Simulation summary

| compound | case | method | density of states within about 0.2 eV of the Fermi level [states/eV per atom] | mean Fermi velocity [10⁵ m/s] |
|---|---|---|---|---|
| anti-NiAs-type niobium mononitride | -1.6% uniaxial strain along [0001] | LDA (VWN) | 0.215 | 4.758 |